Calculated properties

Ru₃CoSc₂ (R-3m) was studied in r2SCAN meta-GGA, where its magnetisation equals 0.12 T and its spin polarisation at Fermi level equals -26 %. Within r2SCAN meta-GGA, Ti₈S₃ (C2/m) is found to have a net moment of 0.01 μB/atom. Within r2SCAN meta-GGA, Pd₂LaSrGe₄ (Amm2) is found to have a states at the Fermi level of 0.38 per eV per atom. Ni₂TlS₂ (I4/mmm) was studied in r2SCAN meta-GGA, where its electrons per atom (filled shells, Tl 6s) equals 1.8, its band centre from the Fermi level (filled shells, Tl 6s) equals -5.43 eV, its electrons per atom (filled shells, Tl 6p) equals 1.0, its electrons per atom (filled shells, Ni 3d) equals 8.7, its band centre from the Fermi level (filled shells, Ni 3d) equals -2.45 eV and its electrons per atom (filled shells, S 3p) equals 4.7. MoRh₃/ZnO (0001) was studied in r²SCAN with HSE06 band edges (remark: this method failed its lab check), where its electron barrier equals 0.86 eV and its hole barrier equals 1.64 eV. Substitutional Al on the Zn site in BeZnS₂ (Pna2₁) was studied in the study of a defect (r²SCAN, against HSE06's band edges), where its defect's formation energy in mid-gap, under the growth that favours it equals 0.32 eV. Within strained cells' stresses (r²SCAN), InS (Pbca) (temperature: 600, bands: hse06, carriers: holes, doping: 19) is found to have a longitudinal modulus, as AMSET was given it of 46 GPa. Within r2SCAN meta-GGA, GaCoCa (P4/nmm) is found to have an elastic constant (C11) of 135 GPa, an elastic constant (C12) of 2.4 GPa, an elastic constant (C13) of 28.6 GPa, an elastic constant (C33) of 82.5 GPa, an elastic constant (C44) of 29.8 GPa and an elastic constant (C66) of 39.0 GPa. Ir₃Co₅La₁₆ (Cm) was studied in r2SCAN meta-GGA, where its magnetisation equals 0.029 T and its spin polarisation at Fermi level equals 11 %. Hf₃Se₂ (I4/mmm) (+1% strain applied along the [110] axis) was studied in DFT-LDA, where its volume equals 20.1 Å³/atom. Within r²SCAN+rVV10, ZnKHTe (P2₁/m) is found to have a density of 3.56 g/cm³, an energy above competing phases of 51 meV/atom and a cohesive energy of 2.45 eV/atom. Within BEEF-vdW, the (110) Pd₄RuSc₅ surface (P4/mmm) (9.1 Å thin film) (remark: doubtful) is found to have a density of states within about 0.2 eV of the Fermi level of 0.637 states/eV per atom. Within HSE06 + spin-orbit coupling, free carriers (electrons) in Sn₃O₄ (P4₂/mbc) is found to have a Seebeck coefficient at 600 K (doping 1e+18 per cm³) of -444 μV/K, a Seebeck coefficient at 600 K (doping 1e+19 per cm³) of -252 μV/K, a Seebeck coefficient at 600 K (doping 1e+20 per cm³) of -109 μV/K and a Seebeck coefficient at 600 K (doping 1e+21 per cm³) of -73 μV/K. Within r2SCAN meta-GGA, MoWB (Fmmm) is found to have an energy of formation of -0.30 eV/atom. Within r2SCAN meta-GGA, Tm₄Ba₃O₉ (R32) (remark: 4f levels left out) is found to have an energy above hull of 10 meV/atom and a density of 7.85 g/cm³. Within r²SCAN+rVV10, amorphous silicon magnesium oxide (Mg/(Si+Mg) = 0.36) (remark: a learned potential made the glass) is found to have a density of 2.58 g/cm³. Within r2SCAN meta-GGA, interstitial Zn in amorphous HfO2 (mean over sites) (remark: the same calculation in HSE06 failed its lab check; a learned potential made the glass) is found to have a transition level above valence band (+2/+1) of 3.53 eV, a transition level above valence band (+1/0) of 2.54 eV and a transition level above valence band (+2/0) of 3.03 eV. Within r2SCAN meta-GGA, Be₄Na₁₀Si₄O₁₇ (P-43m) is found to have a mean Bader basin volume (Na) of 8.5 Å³, a mean Bader basin volume (Be) of 1.3 Å³, a mean Bader basin volume (Si) of 2.8 Å³ and a mean Bader basin volume (O) of 16.5 Å³. Within r²SCAN+rVV10, Sb₂TeS₂ (Pnma) is found to have a density of 4.91 g/cm³, an energy above competing phases of 32 meV/atom and a cohesive energy of 3.05 eV/atom. Within r²SCAN+rVV10, Sc₂Sr₃O₆ (R-3c) is found to have a computed band gap of 4.03 eV. La2ScPt4Ge3 (P-4m2) was studied in r2SCAN meta-GGA, where its bulk modulus equals 123 GPa. Within r2SCAN meta-GGA, In₅RhMg₈ (I-4) is found to have a colour CIELAB (L*) of 91, a colour CIELAB (a*) of 0.00, a colour CIELAB (b*) of 0.00 and a colour CIELAB (C*) of 0.00. Within HSE06 hybrid DFT, Rh₆TiHf (P4/mmm) is found to have a volume of 14.3 Å³/atom. Within r2SCAN meta-GGA, Al₄CoNd (Pmma) is found to have a phonon energy below which half of the resistivity at 77 K lies of 13 meV.